| crystal | symmetry | method | result |
|---|---|---|---|
| BaSn3As3 | R-3 | r2SCAN+rVV10 | formation energy from the elements -0.42 eV/atom |
| Ba<sub>2</sub>CuPtO<sub>6</sub> | P-3m1 | r2SCAN+U | avg. Bader charge (Ba) 1.65 e; avg. Bader charge (Cu) 1.30 e; avg. Bader charge (Pt) 1.64 e; avg. Bader charge (O) -1.04 e |
| Zr<sub>3</sub>Cu<sub>4</sub>Ga<sub>4</sub> | Immm | r²SCAN | magnetic moment per atom 0.00 μB/atom |
| F-43m LiZnP(110) on C2/m AlWO4(20-1) | - | r2SCAN+rVV10 | W<sub>sep</sub> 0.674 J m-2; shortest nearest-neighbor distance across the interface 1.69 Å; interface dipole -1.49 eV |